Computed values

r2SCAN+rVV10 shifted to the HSE06 gap gives monoclinic Zr2CrIn2Se6 in C2/m, no. 12 a static refractive index n(0) of 3.90, a clamped-ion dielectric permittivity ε(∞) of 15.2, a refractive index at 589 nm of 3.78, a birefringence in the long-wavelength limit of 0.694, a birefringence at 589 nm of 0.237 and a photon energy at which the direct absorption coefficient reaches 1 μm⁻¹ of 0.72 eV.
r2SCAN shifted to the HSE06 gap gives monoclinic Ag6SeS2 in C2/m, no. 12 a static refractive index n(0) of 2.93, a clamped-ion dielectric permittivity ε(∞) of 8.58, a refractive index at 589 nm of 3.38, a birefringence in the long-wavelength limit of 0.212, a birefringence at 589 nm of 0.934 and a photon energy at which the direct absorption coefficient reaches 1 μm⁻¹ of 1.09 eV.
r2SCAN shifted to the HSE06 gap predicts that tetragonal Nb2BaLiO6F in I-4m2, no. 119 has a static refractive index n(0) of 1.97, a clamped-ion dielectric permittivity ε(∞) of 3.88, a refractive index at 589 nm of 2.02, a birefringence in the long-wavelength limit of 0.021, a birefringence at 589 nm of 0.042 and an Abbe number of 27.
r2SCAN+U shifted to the HSE06 gap predicts that brannerite Ti2UO6 has a static refractive index n(0) of 2.21, a clamped-ion dielectric permittivity ε(∞) of 4.88, a refractive index at 589 nm of 2.30, a birefringence in the long-wavelength limit of 0.041, a birefringence at 589 nm of 0.065 and a photon energy at which the direct absorption coefficient reaches 1 μm⁻¹ of 2.54 eV.
r2SCAN+rVV10 shifted to the HSE06 gap predicts that monoclinic U2AcCs3Se6 in C2/m, no. 12 has a static refractive index n(0) of 2.50, a clamped-ion dielectric permittivity ε(∞) of 6.23, a refractive index at 589 nm of 2.03, a birefringence in the long-wavelength limit of 0.445, a birefringence at 589 nm of 0.362 and a photon energy at which the direct absorption coefficient reaches 1 μm⁻¹ of 1.09 eV.
r2SCAN shifted to the HSE06 gap+SOC predicts that cubic IrF3 in Fd-3m, no. 227 has a static refractive index n(0) of 1.72, a clamped-ion dielectric permittivity ε(∞) of 2.95, a refractive index at 589 nm of 1.77, an Abbe number of 17, a photon energy at which the direct absorption coefficient reaches 1 μm⁻¹ of 3.37 eV and a calculated energy difference ΔE (absorption onset minus band gap) of 0.21 eV.
r2SCAN+rVV10 shifted to the HSE06 gap gives Fr2Se3 in Cmc21 a static refractive index n(0) of 2.23, a clamped-ion dielectric permittivity ε(∞) of 4.95, a refractive index at 589 nm of 2.48, a birefringence in the long-wavelength limit of 0.449, a birefringence at 589 nm of 0.840 and a photon energy at which the direct absorption coefficient reaches 1 μm⁻¹ of 1.78 eV.
r2SCAN shifted to the HSE06 gap predicts that anatase-type ZrO2 has a static refractive index n(0) of 1.96, a clamped-ion dielectric permittivity ε(∞) of 3.83, a refractive index at 589 nm of 1.99, a birefringence in the long-wavelength limit of 0.019, a birefringence at 589 nm of 0.024 and an Abbe number of 39. In the lab, ZrO2 (baddeleyite, P21/c) shows a size of the birefringence of 0.07 (greatest minus least index). In the lab, ZrO2 (phase not stated) shows a refractive index of 2.05 (at 525 nm, approximate, for 500-550 nm) and an electronic permittivity of 4.8 (from refractive index squared).